| Compound | Space group | System | Functional | Coefficient of the T-linear term in the electronic heat capacity [mJ/(mol K²)] |
|---|---|---|---|---|
| NbAu6Ni | P4/mmm, tetragonal | - | PBEsol+DMFT | 40.584 |
| TiZrBi | I4/mmm | - | PBEsol+DMFT | 12.711 |
| Co4PdNi | Amm2 | (110) surface, 4.3 Å film | PBEsol+DMFT | 180.90 |
| Ti2CoAl | R3m | (11-20) surface, 4.3 Å film | PBEsol+DMFT | 22.740 |
| ZrMoSe3Te | P3m1 | - | PBEsol+DMFT | 3.828 |
| Ti2AgIn | P4/mmm, tetragonal | - | PBEsol+DMFT | 20.416 |
| W2CoNi4Cu | P4/mmm, tetragonal | - | PBEsol+DMFT | 45.280 |
| VNi2Te3 | P2_1/m, monoclinic | - | PBEsol+DMFT | 10.236 |
| diiron carbide (Fe2C) | Pbcm, orthorhombic | - | PBEsol+DMFT | 35.61 |
| HfPdNi | I4mm, tetragonal | - | PBEsol+DMFT | 5.754 |
| MnRuP4 | P2/m, monoclinic | - | PBEsol+DMFT | 26.058 |
| HfNbCSb | P6_3mc, hexagonal | - | PBEsol+DMFT | 2.648 |